Task: estimate the r2SCAN+SOC result for Zr₂MnFe (space group P4/mmm).
Answer: magnetocrystalline anisotropy constant 0.59 MJ/m³, magnetocrystalline anisotropy energy 0.13 meV per magnetic atom, μ₀H_K 2.6 T, dimensionless magnetic hardness (κ) 1.51, theoretical limit of the magnetic energy product (BH)_max 65 kJ/m³ and spin magnetization 0.57 T

Q: What does r2SCAN+SOC give for MnRh₄AgGa₂ (space group P4/mmm)?
A: The magnetocrystalline anisotropy constant is 0.24 MJ/m³ and the magnetocrystalline anisotropy energy is 0.17 meV per magnetic atom.